Computed values

crystal & symmetry & functional & volume of the unit cell [Å³] & number of formula units Z \\
\hline
monoclinic Nb$_2$TiO$_6$ & C2/c, no. 15 & PBEsol & 389.3 & 4 \\